Simulation summary

Ru2GeSb (Pmc21) was studied in r2SCAN, where its ρλ along the worst axis equals 86.6 ×10⁻¹⁶ Ω m².

Within r2SCAN, Ag1 La7 Pt5 (Cmcm, no. 63) is found to have a ρλ along the worst axis of 39.9 ×10⁻¹⁶ Ω m².